crystal	space group	case	functional	remark	surface ionization potential (IP) [eV]
magnesium mercury sulfide (MgHgS2)	Cm, monoclinic	(1 0 -1) facet, S termination above MgHgS, from the bulk band edges	r2SCAN	-	6.35
okayamalite (Ca2B2SiO7)	-	(1 0 0) facet, 3.5 Å thick	optB88-vdW	-	6.18
BaSr3Ti4O12	P4/mmm	(001) surface, ending in BaO over TiO2, from the bulk band edges	HSE06	-	3.66
SrGeF6 (strontium hexafluorogermanate)	R-3m, rhombohedral	(11-20) facet, 7.1 Å thick	r2SCAN	-	9.93
barium strontium oxide (Ba2SrO3)	P-3m1, trigonal	(10-12) facet, Ba2SrO3 termination above Ba2SrO3, from the bulk band edges	HSE06	-	4.20
sodium gadolinium selenide (NaGdSe2)	R-3m, rhombohedral	(10-11) facet, half a layer of Na termination above Se, from the bulk band edges	r2SCAN+rVV10	-	5.20
NaGaH4	Cmcm	(001) surface, ending in H over NaGaH2, from the bulk band edges	HSE06	-	7.34
RbSm(CO3)2(1 1 0) surface	C2/c, monoclinic	O termination above Rb, from the bulk band edges	r2SCAN	4f levels left out	6.73
Cu2CdGeTeSe3(1 1 0) surface	Cm, monoclinic	half a layer of Te termination above Cd, from the bulk band edges	HSE06	-	4.98
Bi3AsTe3(0 1 0) surface	P21/m, monoclinic	4.3 Å thick	HSE06	-	5.03
cesium rubidium zirconium telluride (CsRbZrTe3)	P21/c, monoclinic	(1 0 0) facet	r2SCAN	-	2.03
Be4Te3Se(1 0 0) surface	P-4m2, tetragonal	Be2TeSe termination above Be2Te2, from the bulk band edges	r2SCAN	-	5.42